| compound | symmetry | theory | bulk modulus [GPa] |
|---|---|---|---|
| ScNiRuZn | Pmmm | r2SCAN meta-GGA | 156 |
| Ga₂SiO₅ | P1̄, #2 | r2SCAN meta-GGA | 171 |
| AcZrAsO₂ | Cmcm, #63 | r2SCAN meta-GGA | 121 |
| MgCdZn₂Te₄ | P4̄m2, #115 | PET-OMat-S (machine-learned potential) | 38 |
| SnF₄ | I4/mmm, #139 | r2SCAN+rVV10 | 63 |
| Mn₂IrPd₂Cu | P4/mmm, #123 | r2SCAN meta-GGA | 169 |
| ZnIn₂GeN₄ | I4̄2m, #121 | r2SCAN meta-GGA | 158 |
| ScZrCS | P63mc | r2SCAN meta-GGA | 153 |